Calculated properties

Crystal  Symmetry  Functional  Result
Hg3Zn3SeS3Te2  Cm, No. 8  r²SCAN  average distance from Se to its 4 nearest neighbors 2.623 Å; average distance from S to its 4 nearest neighbors 2.505 Å
Cu2CdSiS2Se2  C2  HSE  average distance from Se to its 4 nearest neighbors 2.466 Å